| compound | symmetry | method | directional harmonic mean hole mass ⟨1/m_h*⟩⁻¹ [m₀] |
|---|---|---|---|
| NaLiH2S2 | C2 | MS-PBEl | 1.747 |
| Zn2Ba4Sb3P | Cm | DFT (r2SCAN) | 0.464 |